ZrTiMn11 in Cm, monoclinic was studied in r2SCAN, where its ΔH_f equals 0.01 eV per atom. Within r2SCAN+rVV10, RbCuSbCl5 in C2/c, monoclinic is found to have a ΔH_f of -1.25 eV per atom. TlPbGaF6 in P3, trigonal was studied in r2SCAN, where its ΔH_f equals -2.59 eV per atom. Within LDA, PbCO2Cl in C2/m, monoclinic (remark: doubtful: it includes the strain energy of another functional's geometry) is found to have a ΔH_f of -1.43 eV per atom.